Simulation summary

| Compound | Space group | Case | lab value | Method | Remark | Result |
|---|---|---|---|---|---|---|
| C3H6KNO5 | P21/c | - | - | r2SCAN+rVV10 | - | valence-band separation E_v1 − E_v2 0.00 eV |
| kappa-Al₂O₃ | - | C_O, crystallographic site 4a located at 0.02, 0.82, 0.13 | - | HSE06 | - | (+4/+3) charge transition level above the VBM 1.80 eV; (+4/+3) charge transition level below the CBM 5.20 eV; (+3/+1) charge transition level above the VBM 2.39 eV; (+3/+1) charge transition level below the CBM 4.60 eV; (−1/−2) charge transition level above the VBM 4.20 eV; (−1/−2) charge transition level below the CBM 2.80 eV |
| HfSiO4 | P63mc | - | - | r2SCAN | - | minimum optical phonon frequency ω_min at the Γ point (imaginary modes negative) 15.14 cm^-1 |
| CdZnSe₂ | No. 31 | Li_Zn, in the growth environment that most promotes this defect | - | r2SCAN+rVV10 with HSE06 band edges | - | defect formation energy E^f for a mid-gap Fermi level 0.02 eV |
| Pb₂NbO₂(SeO₃)₂Cl | No. 4 | - | - | PBE+D3 | D3 may have made this false | enthalpy of formation -1.48 eV per atom |
| Sc₆As₃P₂Te | No. 12 | - | - | r2SCAN | - | Bader volume averaged over Sc sites 11.1 Å³; Bader volume averaged over As sites 30.1 Å³; Bader volume averaged over P sites 29.0 Å³; Bader volume averaged over Te sites 33.7 Å³ |
| SrRuTeO₆ | No. 149 | - | - | r2SCAN | - | highest spin moment of any atom 1.300 μB |
| Sc3AlO | Pm-3m | (110) surface | - | r2SCAN | - | electron work function 2.82 eV |
| SrNiC | P42/mmc | - | - | PET-OMat-S (machine-learned potential) | - | volume per atom 18.2 Å³/atom |
| TiNbSe₄ | No. 12 | - | - | PBEsol | - | enthalpy of formation -0.77 eV per atom |
| CaPd4Si2 | P42/mnm | - | - | r2SCAN | - | principal component of the electric field gradient at the calcium site 1.73 ×10²¹ V/m²; Ca quadrupolar asymmetry parameter η_Q 0.75; absolute value of eQV_zz/h at the calcium nucleus 1.71 MHz; frequency of the uppermost Ca NQR line 0.344 MHz; principal component of the electric field gradient at the palladium site -5.48 ×10²¹ V/m²; Pd quadrupolar asymmetry parameter η_Q 0.07 |
| zinc-blende SiC | - | vanadium atom occupying a Si lattice site, 3.7% V-doped | undoped SiC (3C, F-43m): band gap 2.2 eV (298 K) | r2SCAN+SOC | doubtful: the run may have ended in a false, metastable or unconverged electronic or spin state | calculated largest energy gap near the Fermi level 1.387 eV; calculated energy gap between occupied and unoccupied states 0.000 eV |
| Ba₂Si₃O₈ | No. 14 | - | - | r2SCAN | - | per-atom electron population of the occupied Ba(5p) states 5.9; occupied Ba 5p band center relative to the valence band maximum -10.02 eV; per-atom electron population of the occupied Si(3p) states 0.9; occupied Si 3p band center relative to the valence band maximum -4.39 eV; per-atom electron population of the occupied O(2p) states 5.2; occupied O 2p band center relative to the valence band maximum -2.42 eV |
| LaPdCuGa | No. 160 | - | - | PBEsol | - | minimum optical phonon frequency ω_min at the Γ point (imaginary modes negative) 69.49 cm^-1 |
| RhPd₃Ge₂ | No. 26 | - | - | r2SCAN | - | worst-axis ρ_0λ 50.4 ×10⁻¹⁶ Ω m² |
| Ag4ClF3 | Pmmn | - | - | r2SCAN | - | density-of-states mass of conduction electrons 0.37 m0; effective density of states at the conduction band edge at 300 K 5.7e+18 cm^-3; energy separation to the next conduction band 2.05 eV; effective hole mass 0.86 m0; hole density-of-states effective mass 1.3 m0; effective density of states for holes at T = 300 K 3.9e+19 cm^-3 |
| SrNiIn₂O₅ | No. 55 | - | - | r2SCAN+U | the magnetic order is undecided | net spin moment 0.00 μ_B/atom |
| scheelite SrWO₄ | - | uniaxial [110] strain of -0.75% | unstrained SrWO4 (scheelite, I41/a): static permittivity 8.1 (ceramic, microwave frequency) | r2SCAN | - | static k value 8.7 |
| Rb₂NiAs₂ | No. 63 | - | - | r2SCAN+rVV10 shifted to the HSE06 gap | - | calculated E_onset − E_g 0.41 eV; direct-transition absorption onset at α = 10 × 10⁴ cm⁻¹ 2.21 eV; direct absorption coefficient at 589 nm 1.8 per μm; limiting efficiency of a 0.5-micrometre-thick solar cell based on the direct absorption spectrum 18.5 % |
| UAt4 | C2/m | - | - | r2SCAN+rVV10 | - | energy above the convex hull 0.0 meV atom⁻¹; mass density 7.69 g cm⁻³; ΔE_f with SOC -0.673 eV per atom |
| Bi₄SnSe₇ | No. 164 | - | - | r2SCAN+rVV10 | without LO-TO splitting | top zone-centre optical mode 181 cm^-1 |
| half-Heusler ErPtSb (100) | - | terminated by ErSb over Pt, from the bulk band edges | - | r2SCAN | 4f levels left out | surface electron affinity 3.14 eV |
| SrSn₂O₃ (010) | No. 54 | terminated by 2 Sn over 3 O | - | r2SCAN+rVV10 | - | energy per unit area to cleave the crystal 9.6 meV/Å²; directionally averaged tensile surface stress 0.0 N/m |
| Ru₂O₂F₃ | No. 15 | - | - | r2SCAN | - | energy above the convex hull 0.0 meV atom⁻¹; cohesive energy 4.61 eV per atom; mass density 6.22 g cm⁻³ |
| K2NaHoCl6 | P21/c | - | - | r2SCAN+rVV10 | - | Bader volume averaged over K sites 21.3 Å³; Bader volume averaged over Na sites 8.9 Å³; Bader volume averaged over Ho sites 14.4 Å³; Bader volume averaged over Cl sites 34.3 Å³ |
| Rb2PbNpBr8 | P2/m | - | - | r2SCAN+U | - | volume magnetization μ_0M 0.070 T |
| BaLi₄As₂ | No. 166 | - | - | AM05+SOC | - | calculated energy gap 0.52 eV |
| MoRh4Ir | Cmmm | - | - | r2SCAN | - | bulk modulus B_0 293 GPa |
| CrRh₄Al₃ | No. 47 | - | - | r2SCAN | - | elastic tensor component C11 316 GPa; elastic tensor component C12 153 GPa; elastic tensor component C13 151 GPa; elastic tensor component C22 356 GPa; elastic tensor component C23 113 GPa; elastic tensor component C33 361 GPa |
| HfNbAl₂ | No. 139 | - | - | r2SCAN, from the Fermi surface | - | direction-averaged plasma frequency 4.96 eV |
| Sr₈Au₃Si₁₂ | No. 35 | - | - | r2SCAN | - | mass density 4.83 g cm⁻³; energy relative to competing phases 20 meV atom⁻¹; cohesive energy 4.13 eV per atom; D(E_F) 0.21 per eV per atom |
| ZrO2 | P42/nmc | Ni on Zr's site | - | r2SCAN with HSE06 band edges | further charges may be stable | ZPL energy for electron capture by the -1 charge state 3.39 eV; Franck–Condon shift for electron capture at charge -1 1.00 eV; average vibrational quantum for electron capture by a centre of charge -1 54 meV; HR factor S, lower limit (e⁻ capture, charge state -1) 18.4; classical barrier for nonradiative electron capture in the -1 charge state 1.43 eV; E_em (radiative e⁻ capture, initial charge -1) 2.39 eV |